Simulation summary

PBEsol predicts that Al4As3P (#8) has an avg. distance from As to its 4 NNs of 2.451 angstrom and an avg. distance from P to its 4 NNs of 2.395 angstrom.